DFT results

With BEEF-vdW, we obtain for Cu2CdTiSTe3 (Cm, monoclinic) a unit cell volume (16 atoms) of 444.7 Å³ and a volume per atom of 27.79 Å³.

Calculations on half-Heusler TiPtGe (F-43m) with DFT-r2SCAN yield a conventional cell volume of 210.6 Å³ and a number of atoms in the cell of 12.

Calculations on Al4BAs5 (I-4m2) with DFT-HSE06 yield a unit cell volume of 417.9 Å³, a number of formula units Z of 2 and a volume per atom of 20.89 Å³.

With DFT-r2SCAN, we obtain for In2Al2PAs3 (R3m) a unit cell volume (hexagonal axes, 24 atoms) of 598.4 Å³ and a volume per atom of 24.93 Å³.

With PBE+D3(BJ), we obtain for ordered InTe0.375Se0.375S0.25 (P3m1, trigonal) a unit cell volume (16 atoms) of 492.8 Å³.

Calculations on Li2HgBr4 (P-42m, tetragonal) with PBEsol+U+D3(BJ)-ATM yield a unit cell volume of 185.3 Å³, a number of formula units Z of 1 and a volume per atom of 26.47 Å³.

With DFT-r2SCAN, we obtain for cadmium carbodiimide (CdCN2) (R-3m, rhombohedral) a unit cell volume (hexagonal axes, Z = 3) of 159.7 Å³ and a volume per atom of 13.31 Å³.

Calculations on SrAl2HfO6 (P4/mmm) with DFT-PBEsol yield a unit cell volume (10 atoms) of 100.1 Å³.